{"compound": "monoclinic Zr2TiNi4As4", "space_group": "Pm", "method": "DFT (r2SCAN)", "energy above the hull (EAH) [meV atom⁻¹]": 37, "cohesive energy (E_coh) [eV per atom]": 5.01, "electronic density of states at the Fermi level N(EF) [per eV per atom]": 0.24, "bare electronic specific heat coefficient γ [mJ/(mol K²)]": 6.2, "mass density [g cm⁻³]": 7.38}
{"compound": "Ta4Au", "space_group": "Fmmm", "method": "DFT (r2SCAN)", "energy above the hull (EAH) [meV atom⁻¹]": 49, "cohesive energy (E_coh) [eV per atom]": 7.10, "electronic density of states at the Fermi level N(EF) [per eV per atom]": 0.87, "bare electronic specific heat coefficient γ [mJ/(mol K²)]": 10.25, "mass density [g cm⁻³]": 17.16, "spin-orbit-corrected formation energy per atom [eV per atom]": -0.058}
{"compound": "monoclinic ScHf2TaC4", "space_group": "P2/m", "method": "DFT (r2SCAN)", "energy above the hull (EAH) [meV atom⁻¹]": 22, "cohesive energy (E_coh) [eV per atom]": 7.83, "electronic density of states at the Fermi level N(EF) [per eV per atom]": 0.13, "bare electronic specific heat coefficient γ [mJ/(mol K²)]": 2.40, "mass density [g cm⁻³]": 10.86, "spin-orbit-corrected formation energy per atom [eV per atom]": -0.935}
{"compound": "monoclinic PbMnO3", "space_group": "P2/c", "method": "r2SCAN+U+rVV10", "energy above the hull (EAH) [meV atom⁻¹]": 127, "electronic density of states at the Fermi level N(EF) [per eV per atom]": 0.33, "bare electronic specific heat coefficient γ [mJ/(mol K²)]": 3.90, "mass density [g cm⁻³]": 7.02, "spin-orbit-corrected formation energy per atom [eV per atom]": -1.504}
{"compound": "monoclinic Li2CrOsO6", "space_group": "P2_1/c", "method": "DFT (r2SCAN)", "energy above the hull (EAH) [meV atom⁻¹]": 66, "cohesive energy (E_coh) [eV per atom]": 4.96, "electronic density of states at the Fermi level N(EF) [per eV per atom]": 0.17, "bare electronic specific heat coefficient γ [mJ/(mol K²)]": 4.1, "mass density [g cm⁻³]": 6.29, "spin-orbit-corrected formation energy per atom [eV per atom]": -1.783}
{"compound": "tetragonal YIr2Ga2", "space_group": "I4/mmm", "method": "DFT (r2SCAN)", "energy above the hull (EAH) [meV atom⁻¹]": 16, "cohesive energy (E_coh) [eV per atom]": 5.61, "electronic density of states at the Fermi level N(EF) [per eV per atom]": 0.38, "bare electronic specific heat coefficient γ [mJ/(mol K²)]": 4.50, "mass density [g cm⁻³]": 11.49, "spin-orbit-corrected formation energy per atom [eV per atom]": -0.783}
{"compound": "tetragonal HfCrAl5", "space_group": "P4/mmm", "method": "DFT (r2SCAN)", "energy above the hull (EAH) [meV atom⁻¹]": 124, "cohesive energy (E_coh) [eV per atom]": 4.19, "electronic density of states at the Fermi level N(EF) [per eV per atom]": 0.37, "bare electronic specific heat coefficient γ [mJ/(mol K²)]": 6.16, "mass density [g cm⁻³]": 5.09, "spin-orbit-corrected formation energy per atom [eV per atom]": -0.216}
{"compound": "tetragonal V5MoGe2", "space_group": "P-4m2", "method": "DFT (r2SCAN)", "energy above the hull (EAH) [meV atom⁻¹]": 0.0, "cohesive energy (E_coh) [eV per atom]": 4.97, "electronic density of states at the Fermi level N(EF) [per eV per atom]": 1.13, "bare electronic specific heat coefficient γ [mJ/(mol K²)]": 21.28, "mass density [g cm⁻³]": 7.59}
{"compound": "tetragonal ScMgIn6", "space_group": "P4/mmm", "method": "DFT (r2SCAN)", "energy above the hull (EAH) [meV atom⁻¹]": 41, "cohesive energy (E_coh) [eV per atom]": 2.72, "electronic density of states at the Fermi level N(EF) [per eV per atom]": 0.53, "bare electronic specific heat coefficient γ [mJ/(mol K²)]": 10.00, "mass density [g cm⁻³]": 6.73}
{"compound": "Ba3YSb2O9", "space_group": "P-3m1", "method": "DFT (r2SCAN)", "energy above the hull (EAH) [meV atom⁻¹]": 62, "cohesive energy (E_coh) [eV per atom]": 5.39, "electronic density of states at the Fermi level N(EF) [per eV per atom]": 0.09, "bare electronic specific heat coefficient γ [mJ/(mol K²)]": 3.3, "mass density [g cm⁻³]": 6.51, "spin-orbit-corrected formation energy per atom [eV per atom]": -2.657}
{"compound": "orthorhombic MgTi4", "space_group": "Immm", "method": "DFT (r2SCAN)", "energy above the hull (EAH) [meV atom⁻¹]": 95, "cohesive energy (E_coh) [eV per atom]": 3.99, "electronic density of states at the Fermi level N(EF) [per eV per atom]": 0.76, "bare electronic specific heat coefficient γ [mJ/(mol K²)]": 9.00, "mass density [g cm⁻³]": 3.89}
{"compound": "orthorhombic TiVFe", "space_group": "Amm2", "method": "DFT (r2SCAN)", "energy above the hull (EAH) [meV atom⁻¹]": 35, "cohesive energy (E_coh) [eV per atom]": 4.79, "electronic density of states at the Fermi level N(EF) [per eV per atom]": 0.58, "bare electronic specific heat coefficient γ [mJ/(mol K²)]": 4.08, "mass density [g cm⁻³]": 6.26}
{"compound": "CsHgAmSe3", "space_group": "Cmcm", "method": "r2SCAN+rVV10", "energy above the hull (EAH) [meV atom⁻¹]": 0.0, "cohesive energy (E_coh) [eV per atom]": 3.34, "electronic density of states at the Fermi level N(EF) [per eV per atom]": 0.41, "bare electronic specific heat coefficient γ [mJ/(mol K²)]": 5.82, "mass density [g cm⁻³]": 7.11, "spin-orbit-corrected formation energy per atom [eV per atom]": -1.322}
{"compound": "Y8Ag2In", "space_group": "C2/m", "method": "DFT (r2SCAN)", "energy above the hull (EAH) [meV atom⁻¹]": 33, "cohesive energy (E_coh) [eV per atom]": 3.96, "electronic density of states at the Fermi level N(EF) [per eV per atom]": 0.55, "bare electronic specific heat coefficient γ [mJ/(mol K²)]": 14.3, "mass density [g cm⁻³]": 5.44}
{"compound": "tetragonal Cu2AuAl", "space_group": "I-4m2", "method": "DFT (r2SCAN)", "energy above the hull (EAH) [meV atom⁻¹]": 7, "cohesive energy (E_coh) [eV per atom]": 3.94, "electronic density of states at the Fermi level N(EF) [per eV per atom]": 0.31, "bare electronic specific heat coefficient γ [mJ/(mol K²)]": 2.92, "mass density [g cm⁻³]": 10.7, "spin-orbit-corrected formation energy per atom [eV per atom]": -0.255}
{"compound": "Ba2MgGa3", "space_group": "Cm", "method": "DFT (r2SCAN)", "energy above the hull (EAH) [meV atom⁻¹]": 56, "cohesive energy (E_coh) [eV per atom]": 2.80, "electronic density of states at the Fermi level N(EF) [per eV per atom]": 0.55, "bare electronic specific heat coefficient γ [mJ/(mol K²)]": 7.80, "mass density [g cm⁻³]": 5.08}
{"compound": "Y2Pd4InAl", "space_group": "P-3m1", "method": "DFT (r2SCAN)", "energy above the hull (EAH) [meV atom⁻¹]": 33, "cohesive energy (E_coh) [eV per atom]": 4.73, "electronic density of states at the Fermi level N(EF) [per eV per atom]": 0.54, "bare electronic specific heat coefficient γ [mJ/(mol K²)]": 10.24, "mass density [g cm⁻³]": 7.94}
{"compound": "tetragonal ScNiZn5", "space_group": "P4/mmm", "method": "DFT (r2SCAN)", "energy above the hull (EAH) [meV atom⁻¹]": 68, "cohesive energy (E_coh) [eV per atom]": 2.53, "electronic density of states at the Fermi level N(EF) [per eV per atom]": 0.48, "bare electronic specific heat coefficient γ [mJ/(mol K²)]": 7.98, "mass density [g cm⁻³]": 6.59}
{"compound": "rhombohedral Pt2Te4Cl", "space_group": "R-3m", "method": "r2SCAN+rVV10", "energy above the hull (EAH) [meV atom⁻¹]": 0.0, "cohesive energy (E_coh) [eV per atom]": 3.88, "electronic density of states at the Fermi level N(EF) [per eV per atom]": 0.25, "bare electronic specific heat coefficient γ [mJ/(mol K²)]": 4.06, "mass density [g cm⁻³]": 8.92, "spin-orbit-corrected formation energy per atom [eV per atom]": -0.498}
{"compound": "cubic Ba6Sr2RhPt", "space_group": "Fm-3m", "method": "DFT (r2SCAN)", "energy above the hull (EAH) [meV atom⁻¹]": 58, "cohesive energy (E_coh) [eV per atom]": 2.97, "electronic density of states at the Fermi level N(EF) [per eV per atom]": 0.93, "bare electronic specific heat coefficient γ [mJ/(mol K²)]": 21.8, "mass density [g cm⁻³]": 4.30, "spin-orbit-corrected formation energy per atom [eV per atom]": -0.262}
{"compound": "V12Fe3Ni", "space_group": "Pmmm", "method": "DFT (r2SCAN)", "energy above the hull (EAH) [meV atom⁻¹]": 5, "cohesive energy (E_coh) [eV per atom]": 4.77, "electronic density of states at the Fermi level N(EF) [per eV per atom]": 0.67, "bare electronic specific heat coefficient γ [mJ/(mol K²)]": 25.3, "mass density [g cm⁻³]": 6.96}
{"compound": "monoclinic In2GaBi", "space_group": "P2_1/m", "method": "r2SCAN+rVV10", "energy above the hull (EAH) [meV atom⁻¹]": 101, "cohesive energy (E_coh) [eV per atom]": 2.64, "electronic density of states at the Fermi level N(EF) [per eV per atom]": 0.42, "bare electronic specific heat coefficient γ [mJ/(mol K²)]": 4.00, "mass density [g cm⁻³]": 8.12, "spin-orbit-corrected formation energy per atom [eV per atom]": 0.079}
{"compound": "Ca2YZn3", "space_group": "Cmmm", "method": "DFT (r2SCAN)", "energy above the hull (EAH) [meV atom⁻¹]": 22, "cohesive energy (E_coh) [eV per atom]": 2.41, "electronic density of states at the Fermi level N(EF) [per eV per atom]": 0.57, "bare electronic specific heat coefficient γ [mJ/(mol K²)]": 8.04, "mass density [g cm⁻³]": 4.27}
{"compound": "triclinic BaCuGa", "space_group": "P-1", "method": "r2SCAN+rVV10", "energy above the hull (EAH) [meV atom⁻¹]": 61, "cohesive energy (E_coh) [eV per atom]": 3.41, "electronic density of states at the Fermi level N(EF) [per eV per atom]": 0.51, "bare electronic specific heat coefficient γ [mJ/(mol K²)]": 3.60, "mass density [g cm⁻³]": 5.12}
{"compound": "monoclinic Sb3O2S2", "space_group": "C2/m", "method": "r2SCAN+rVV10", "energy above the hull (EAH) [meV atom⁻¹]": 83, "cohesive energy (E_coh) [eV per atom]": 3.65, "electronic density of states at the Fermi level N(EF) [per eV per atom]": 0.26, "bare electronic specific heat coefficient γ [mJ/(mol K²)]": 4.27, "mass density [g cm⁻³]": 5.37, "spin-orbit-corrected formation energy per atom [eV per atom]": -0.750}
{"compound": "tetragonal LaSc2Cu", "space_group": "P4/mmm", "method": "DFT (r2SCAN)", "energy above the hull (EAH) [meV atom⁻¹]": 97, "cohesive energy (E_coh) [eV per atom]": 4.03, "electronic density of states at the Fermi level N(EF) [per eV per atom]": 1.21, "bare electronic specific heat coefficient γ [mJ/(mol K²)]": 11.44, "mass density [g cm⁻³]": 5.11}
{"compound": "Sc4Ru5Al", "space_group": "P4/mmm", "method": "DFT (r2SCAN)", "energy above the hull (EAH) [meV atom⁻¹]": 18, "cohesive energy (E_coh) [eV per atom]": 5.69, "electronic density of states at the Fermi level N(EF) [per eV per atom]": 0.82, "bare electronic specific heat coefficient γ [mJ/(mol K²)]": 19.3, "mass density [g cm⁻³]": 7.53}
{"compound": "La2MgRuC", "space_group": "P4/mmm", "method": "DFT (r2SCAN)", "energy above the hull (EAH) [meV atom⁻¹]": 74, "cohesive energy (E_coh) [eV per atom]": 4.92, "electronic density of states at the Fermi level N(EF) [per eV per atom]": 0.52, "bare electronic specific heat coefficient γ [mJ/(mol K²)]": 6.10, "mass density [g cm⁻³]": 5.97}
{"compound": "Rh4PtAl5", "space_group": "P4/mmm", "method": "DFT (r2SCAN)", "energy above the hull (EAH) [meV atom⁻¹]": 39, "cohesive energy (E_coh) [eV per atom]": 5.66, "electronic density of states at the Fermi level N(EF) [per eV per atom]": 0.38, "bare electronic specific heat coefficient γ [mJ/(mol K²)]": 9.0, "mass density [g cm⁻³]": 9.16, "spin-orbit-corrected formation energy per atom [eV per atom]": -1.107}
{"compound": "monoclinic Sc6Pd5Ge", "space_group": "P2/m", "method": "DFT (r2SCAN)", "energy above the hull (EAH) [meV atom⁻¹]": 28, "cohesive energy (E_coh) [eV per atom]": 4.93, "electronic density of states at the Fermi level N(EF) [per eV per atom]": 0.56, "bare electronic specific heat coefficient γ [mJ/(mol K²)]": 16.0, "mass density [g cm⁻³]": 6.71}
{"compound": "trigonal Sc7Hf2", "space_group": "P-31m", "method": "DFT (r2SCAN)", "energy above the hull (EAH) [meV atom⁻¹]": 89, "cohesive energy (E_coh) [eV per atom]": 4.46, "electronic density of states at the Fermi level N(EF) [per eV per atom]": 1.10, "bare electronic specific heat coefficient γ [mJ/(mol K²)]": 23.40, "mass density [g cm⁻³]": 5.13, "spin-orbit-corrected formation energy per atom [eV per atom]": 0.086}
{"compound": "monoclinic MnTi2Se6", "space_group": "C2/m", "method": "r2SCAN+rVV10", "energy above the hull (EAH) [meV atom⁻¹]": 16, "cohesive energy (E_coh) [eV per atom]": 4.36, "electronic density of states at the Fermi level N(EF) [per eV per atom]": 0.20, "bare electronic specific heat coefficient γ [mJ/(mol K²)]": 4.23, "mass density [g cm⁻³]": 5.27}